DFT results

PbFCl-type strontium fluorochloride by r²SCAN → unit cell volume (Z = 2) 118.6 Å³
ZrCo$_2$Si$_2$ (I4/mmm) by PET-OMat-S (machine-learned potential) → conventional cell volume (Z = 2) 135.6 Å³
WOs$_5$Al$_7$ (I4mm) by r²SCAN → cell volume (Z = 2) 360.6 Å³
SrCuBr$_4$ (I4/mcm) by GGA-PBEsol (remark: doubtful) → unit cell volume (Z = 4) 682.1 Å³, volume per atom 28.42 Å³
LuAlN2 (P4/mmm) by GGA-PBE → volume of the unit cell 46.13 Å³, number of formula units Z 1
PdZrF$_6$ (R$\bar{3}$) by GGA-PBE → unit cell volume (hexagonal axes) 431.3 Å³, number of atoms in the cell 24, volume per atom 17.97 Å³
Zn$_2$Ga$_6$Al$_3$ (R$\bar{3}$m) by r²SCAN → unit cell volume (hexagonal axes, Z = 3) 550.4 Å³, volume per atom 16.68 Å³
ordered Pd$_4$Sb$_{0.5}$P$_{0.5}$ (P$\bar{4}$) by r²SCAN → unit cell volume 158.1 Å³, number of atoms in the cell 10